Computed values

1. Cu₂ZnSiS₃Se in Cm, monoclinic: r2SCAN+D3(BJ) hole mass (harmonic mean over directions) 0.609 m_e